formula  symmetry  system  theory  longitudinal modulus, as AMSET was given it [GPa]
NaAgSb₂  Pna2₁, no. 33  temperature: 900, bands: hse06, carriers: electrons, doping: 19  strained cells' stresses (r2SCAN)  67
Mg₃SeS₂  P-3m1, no. 164  temperature: 600, bands: hse06, carriers: holes, doping: 19  strained cells' stresses (r2SCAN)  146
anorpiment (As₂S₃)  -  -  strained cells' stresses (r2SCAN+rVV10)  28
ordered Sn₀.₅Ge₀.₅Se  Cm, no. 8  temperature: 900, bands: hse06, carriers: holes, doping: 19  strained cells' stresses (r2SCAN)  57
In2Se3  C2  temperature: 600, bands: hse06, carriers: electrons, doping: 19  strained cells' stresses (r2SCAN+rVV10)  54
Bi₂Nb₃Te₅  I-43m, no. 217  temperature: 600, bands: hse06, carriers: holes, doping: 19  strained cells' stresses (r2SCAN)  177
MgAl₂Te₄  I-4, no. 82  -  strained cells' stresses (r2SCAN+rVV10)  55